rhombohedral Ba₂PI [R3̄m] by AM05 → unit cell volume (hexagonal axes) 478.7 Å³, number of formula units Z 3
orthorhombic intermetallic FeMg₂ [Cmcm] by SevenNet-0 (machine-learned potential) → unit cell volume (12 atoms) 207.3 Å³, volume per atom 17.27 Å³
tetragonal Ti₂SiPTe₂ [P4̄m2] by LDA → unit cell volume 115.5 Å³, number of formula units Z 1
WNbS3Se [P3m1] by optB88-vdW → unit cell volume (6 atoms) 118.4 Å³
paraelectric lithium tantalate by WC → unit cell volume (hexagonal axes) 319.4 Å³, number of atoms in the cell 30, volume per atom 10.65 Å³
monoclinic In₃P₂As [Cc] by GFN1-xTB (tight binding) → unit cell volume (24 atoms) 648.5 Å³
LaPtBi2 [P4/nmm] by r²SCAN+rVV10 → unit cell volume 217.2 Å³, number of atoms in the cell 8
β-Zn2V2O7 [C2/m] by r²SCAN → unit cell volume (22 atoms) 266.6 Å³
orthorhombic indium gallium antimonide In₂GaSb₃ [Imm2] by vdW-DF3-opt2 → unit cell volume 400.4 Å³, number of atoms in the cell 12, volume per atom 33.37 Å³
cubic calcium monohydride [Fm3̄m] by r²SCAN → unit cell volume (Z = 4) 135.4 Å³
cubic cesium strontium manganese bromide Cs₂SrMnBr₆ [Fm3̄m] by MACE-MPA-0 (machine-learned potential) → unit cell volume (Z = 4) 1505 Å³
Ca2Pt2Cd [Immm] by PBEsol → unit cell volume 217.4 Å³, number of atoms in the cell 10, volume per atom 21.74 Å³
tetragonal intermetallic Sr₂PdAg₃Ga₄ [P4̄m2] by HSE06 → unit cell volume 218.4 Å³, number of atoms in the cell 10
B2 RhIn by PBEsol → unit cell volume (2 atoms) 32.43 Å³
trigonal lanthanum aluminum neptunium oxide LaAlNpO₆ [P3̄1c] by r²SCAN+U → unit cell volume (Z = 2) 249.7 Å³
tetragonal intermetallic Ru₂PtNi [P4mm] by r²SCAN → unit cell volume (Z = 1) 53.01 Å³, volume per atom 13.25 Å³
tetragonal intermetallic Hf₈Sn [I4/mmm] by PET-OMat-S (machine-learned potential) → unit cell volume 400.9 Å³, number of formula units Z 2
triclinic TlAsS₂ [P1̄] by rev-vdW-DF2 → unit cell volume 208.1 Å³, number of formula units Z 2
Sr2PH [R-3m] by r²SCAN → unit cell volume (hexagonal axes, 12 atoms) 319.6 Å³
cubic intermetallic HgRhNiIn [F4̄3m] by WC → unit cell volume 253.7 Å³, number of atoms in the cell 16
Ba2NbO4 [I4/mmm] by PBEsol → unit cell volume (Z = 2) 219.7 Å³
rhombohedral RaSrSeTe [R3m] by PET-MAD-S 1.6 (machine-learned potential) → unit cell volume (hexagonal axes, 12 atoms) 463.9 Å³, volume per atom 38.66 Å³
SrZn2F6 [C2/m] by r²SCAN+D4 → unit cell volume (Z = 2) 261.3 Å³, volume per atom 14.52 Å³
orthorhombic intermetallic MoNi₅ [Cmmm] by PET-OMAD-S (machine-learned potential) → unit cell volume (Z = 2) 133.2 Å³